Computed values

Calculations on LiMn4(PO4)3 [Pnma, No. 62] with r2SCAN+U yield a mass density of 3.69 g cm⁻³ and an energy relative to competing phases of 18 meV atom⁻¹.
With r2SCAN+U, we obtain for Sr4Nb3VO12 [Im-3m, No. 229] an average Bader charge of Sr of 1.64 e, an average Bader charge of Nb of 2.66 e, an average Bader charge of V of 1.77 e and an average Bader charge of O of -1.36 e.
Calculations on A-site-ordered perovskite CaMn3V4O12 with PBEsol yield a 300 K current-weighted mean free path of conduction electrons of 4.1 nm and a conductivity spin polarization (σ_maj − σ_min)/(σ_maj + σ_min) of 18 %.
Calculations on SrPt2Au10 [Fmmm, No. 69] with r2SCAN yield a (ρλ)_max (worst transport axis) of 24.1 ×10⁻¹⁶ Ω m².